{"compound": "K3Fe2Br2Cl7", "space_group": "C2/m, #12", "method": "r2SCAN+U+rVV10", "net spin moment [Bohr magnetons per atom]": 0.0}
{"compound": "KLaFe2O6", "space_group": "P4/mmm, #123", "method": "r²SCAN", "ρ [g/cc]": 5.68, "cohesive energy (E_coh) [eV per atom]": 5.28, "density of states at the Fermi level [per eV per atom]": 0.119}
{"compound": "NiSi3P4", "space_group": "I-42m, #121", "system": "+2% biaxial (001) strain at constant perpendicular cell length", "method": "GGA-PBEsol", "calculated energy gap [eV]": 0.2}
{"compound": "ZrNiH", "space_group": "Cmcm, #63", "method": "r²SCAN", "formation enthalpy [eV per atom]": -0.5}
{"compound": "Lu2MgS4", "space_group": "Pnma", "method": "the Bethe-Salpeter equation (on r2SCAN's bands)", "S1 exciton binding energy (BSE) [eV]": 0.211, "energy of the first non-dark singlet exciton relative to the lowest singlet [meV]": 54, "energy of the lowest singlet exciton relative to the lowest triplet [meV]": 7.9}
{"compound": "Ga2TeSe", "space_group": "P3m1, #156", "system": "freestanding sheet, number of layers: 2", "method": "PET-OMat-S+D3(BJ) (machine-learned potential)", "cleavage energy [J/m²]": 0.3}
{"compound": "K4ZnAsP", "space_group": "R3m, #160", "method": "PET-OMAD-S (machine-learned potential)", "average volume per atom [Å3/atom]": 34}
{"compound": "GeSi3", "space_group": "P-4m2, #115", "method": "GW (G0W0@PBE)", "calculated energy gap [eV]": 0.8}
{"compound": "PdSbAs", "space_group": "P213", "method": "r2SCAN+rVV10", "ρ [g/cc]": 8.23, "energy above the convex hull of competing phases [meV atom⁻¹]": 10, "cohesive energy (E_coh) [eV per atom]": 3.78, "density of states at the Fermi level [per eV per atom]": 0.24}
{"compound": "TlTa2Se4", "space_group": "P-3m1", "method": "r²SCAN", "ρ [g/cc]": 9.05, "cohesive energy (E_coh) [eV per atom]": 4.86, "density of states at the Fermi level [per eV per atom]": 0.48}
{"compound": "AcIn3", "space_group": "P6_3/mmc, #194", "method": "r²SCAN", "ρ [g/cc]": 8.12, "cohesive energy (E_coh) [eV per atom]": 3.24, "density of states at the Fermi level [per eV per atom]": 0.30}
{"compound": "ZrNb2C", "space_group": "P6_3/mmc, #194", "system": "lattice parameters set to TiNb2C values", "method": "GGA-PBE", "density of electronic states g(E) within roughly 0.2 eV on either side of the Fermi level [states/eV per atom]": 0.871}
{"compound": "Cs3TlCl6", "space_group": "R-3c, #167", "method": "DD-RSH-CAM with spin-orbit coupling", "calculated excess of the smallest direct bandgap over the fundamental bandgap at the DD-RSH-CAM level [eV]": 0.00}
{"compound": "TiAuGa", "space_group": "P-6m2", "method": "r²SCAN", "ρ [g/cc]": 10.61, "energy above the convex hull of competing phases [meV atom⁻¹]": 16, "cohesive energy (E_coh) [eV per atom]": 4.10, "density of states at the Fermi level [per eV per atom]": 0.56}
{"compound": "Pd2CuIn", "space_group": "P-6m2", "system": "on the lattice of Ag2CuIn", "method": "revPBE", "average vF [10⁵ m/s]": 5.930}
{"compound": "Li2Cd2In", "space_group": "R3m", "method": "GGA-PBEsol", "formation enthalpy [eV per atom]": -0.2}